## Au4In2Bi in #15
r2SCAN results
average Bader charge of Au: -0.53 e
average Bader charge of In: 0.77 e
average Bader charge of Bi: 0.57 e

## BaPd2S4(010) slab in #11, a half-occupied layer of PdS2 termination above BaPdS2
r2SCAN results
surface energy: 0.8 J/m2

## Ru2Si3 in #60, point defect C_Si, site 8d at 0.13 0.4 0.4, in the growth that favours it most
r2SCAN with HSE06 band edges results
E_f(q = +2, E_F = E_VBM): 4.17 eV
E_f(q = +1, E_F = E_VBM): 3.46 eV
E_f(q = 0, E_F = E_VBM): 3.35 eV
E_f(q = -1, E_F = E_VBM): 4.80 eV
E_f(q = -2, E_F = E_VBM): 5.69 eV
E_f(q = -3, E_F = E_VBM): 6.76 eV

## LiIn2S3I in #8
r2SCAN results
formation enthalpy: -1.0 eV atom⁻¹

## Zr2CTe in P63/mmc
PET-MAD-S 1.6 (machine-learned potential) results
lowest ω_opt(Γ) (< 0 if imaginary): 84.04 1/cm

## FeSi2(110) [Cmce] grown on Ba2TiO4(001) [P21/c]
r2SCAN+rVV10 results
W_sep: 1.35 J/m2
shortest interfacial contact distance: 1.76 Å
interfacial dipole shift: 3.17 eV

## ZrSi on diamond(001)
r2SCAN results
interface energy: 2.87 J/m2

## a-Al2MgO4, point defect Cl_i, mean over sites
HSE06 results
remark: this method missed its lab check; a learned potential made the glass; only 1 of 6 sites gave a value
0 → +1 charge transition level above the valence band top, atoms fixed in the relaxed structure of charge state 0: -0.64 eV
vertical defect level below E_c, charge state 0 to +1: 5.99 eV

## Heusler Ru2TiSn
SCAN results
formation enthalpy: -0.7 eV atom⁻¹

## Ti2MnCoPt2Ga2 in #115
r2SCAN results
density of states at the Fermi energy including spin-orbit interaction: 0.67 per eV per atom

## TiPdGe in P-62m
r2SCAN, intrinsic part, bands filled at 300 K results
SHC for spin along the spin-current direction (r2SCAN): 71 ħ/e S/cm
spin Hall conductivity σ_SH from the r2SCAN meta-GGA: 50 ħ/e S/cm

## Sr2Pt3CuGe4 in #115
r2SCAN results
bare Drude plasma energy: 4.72 eV
minimum unscreened plasma energy over polarizations: 3.36 eV
energy of the lowest plasmon mode: 13.19 eV
localized surface plasmon resonance quality factor −ε_1/ε_2 at 633 nm: 0.69
solar absorptance at zero transmittance: 36 %
visible light transmission (VLT) through a 10 nm film: 38 %

## Y5Ag4Au in #123
r2SCAN results
cell volume per atom: 24 Å^3/atom

## CaHAsO4·H2O in #60, point defect V_H, site 8d at 0.19 0.24 0.31
HSE06 results
E(0/+1) - E_VBM: 1.81 eV
E_CBM - E(0/+1): 4.47 eV
E(-1/0) - E_VBM: 2.01 eV
E_CBM - E(-1/0): 4.26 eV

## C16H17NO3S2 in #2
r2SCAN+rVV10 shifted to the HSE06 gap results
energy at which direct absorption first reaches 1 per micrometre: 3.14 eV
computed absorption onset energy minus bandgap: 0.02 eV
energy at which direct absorption first reaches 10 per micrometre: 3.29 eV
α_dir(589 nm): 0.00 per μm
ideal solar cell efficiency for a 0.5 μm thick absorber with direct absorption only: 3.1 %

## Ba2AgAu2 in #12
r2SCAN results
average Bader charge of Ba: 1.27 e
average Bader charge of Ag: -0.46 e
average Bader charge of Au: -1.04 e